crystal & space group & case & functional & theoretical E$_{gap}$ [eV] \\
\hline
Co1 La4 O8 & #65 & - & DFT-HSE06 & 2.39 \\
KCdBe2F8 & C2/m & - & DFT-r2SCAN & 1.14 \\
C3 S1 Se2 Y6 & #12 & +1.5% biaxial strain parallel to (001), zero out-of-plane strain & DFT-HSE06 & 0.52 \\
CsAmCl3 & P4/mbm & - & DFT-HSE06 & 2.15 \\